formula; symmetry; functional; Poisson coefficient; mass per unit volume [g cm⁻³]; bulk modulus B [GPa]
GaAg7Sr2; P-4m2; r²SCAN; 0.43; 7.22; 55.0